Simulation summary

Within PBEsol, Ta3SbO10 (Pmm2) is found to have a unit cell volume of 193.4 Å³ and a number of atoms in the cell of 14.
Within r²SCAN, orthorhombic iron monoboride (Cmcm) is found to have a volume of the conventional unit cell of 64.48 Å³ and a number of formula units Z of 4.
tetragonal Ca3Mg2WSi2O12 (I41/acd) was studied in r²SCAN, where its unit cell volume (Z = 8) equals 1856 Å³ and its volume per atom equals 11.60 Å³.
Cs (Im-3m) was studied in PBEsol, where its volume of the unit cell (2 atoms) equals 216.2 Å³.
Within HISS, tetragonal SrCaZnN2 (I4mm) is found to have a cell volume (Z = 2) of 174.9 Å³.
cubic HfPdCuGa (F-43m) was studied in PBEsol, where its unit-cell volume equals 243.1 Å³ and its number of formula units Z equals 4.
Within r2SCAN+D3(BJ), monoclinic indium sesquiselenide (Cm) is found to have a unit cell volume of 260.6 Å³, a number of formula units Z of 2 and a volume per atom of 26.06 Å³.
Within r2SCAN+rVV10, monoclinic MoMn3AlAs4 (P21/m) is found to have a volume of the unit cell of 590.8 Å³ and a number of atoms in the cell of 36.
tetragonal Co2AlSiGe2 (P-4m2) was studied in vdW-DF3-opt2, where its cell volume V (Z = 1) equals 84.71 Å³.
Within r2SCAN+rVV10, Pr6SiP4 (Cmcm) is found to have a unit cell volume of 1219 Å³ and a number of formula units Z of 4.
tetragonal Mg3ZnN2O (P4/mmm) was studied in PBEsol, where its cell volume V (7 atoms) equals 77.78 Å³.
Within r2SCAN+rVV10, cubic CuBeAs (F-43m) is found to have a unit cell volume of 169.1 Å³ and a number of atoms in the cell of 12.
Within r²SCAN, monoclinic Ca2W2N5 (C2/m) is found to have a unit cell volume of 261.5 Å³ and a number of atoms in the cell of 18.
orthorhombic In4B4P2Sb5As (Fmm2) was studied in PET-OMAD-S (machine-learned potential), where its cell volume V (64 atoms) equals 1445 Å³ and its volume per atom equals 22.57 Å³.
Within r2SCAN+rVV10, monoclinic C10H10Na2O8S2 (P21/c) is found to have a volume of the conventional unit cell of 653.4 Å³ and a number of formula units Z of 2.
rhombohedral NaAgBi2S4 (R-3m) was studied in r²SCAN, where its cell volume (hexagonal axes) equals 553.2 Å³ and its number of formula units Z equals 3.
Within PET-OMat-S (machine-learned potential), monoclinic Ni2InSb (P21) (remark: doubtful: it relaxed to a cell whose proportions differ from the given one's by over 8%) is found to have a unit cell volume (Z = 2) of 134.6 Å³.
Within r2SCAN+D4, triclinic S2I6O7Cl4 (P1) is found to have a unit-cell volume of 529.0 Å³ and a number of atoms in the cell of 19.
trigonal Al4AsSb3 (P3m1) was studied in PBE, where its unit cell volume equals 228.2 Å³ and its number of formula units Z equals 1.
HfZr3Se8 (P-4m2) was studied in LDA, where its unit-cell volume equals 271.6 Å³ and its number of formula units Z equals 1.
rhombohedral Mg5Se2Te3 (R3m) was studied in PET-OMAD-S (machine-learned potential), where its volume of the conventional unit cell (hexagonal axes) equals 909.8 Å³, its number of formula units Z equals 3 and its volume per atom equals 30.33 Å³.
Within r²SCAN, tetragonal Ta4CrSi3 (I4/mcm) is found to have a unit cell volume (Z = 4) of 483.2 Å³.
tetragonal Bi2S2Te (I4/mmm) was studied in PBEsol, where its unit cell volume equals 267.8 Å³ and its number of formula units Z equals 2.
cubic divanadium pentoxide (I213) was studied in r²SCAN, where its unit cell volume equals 814.2 Å³ and its number of formula units Z equals 4.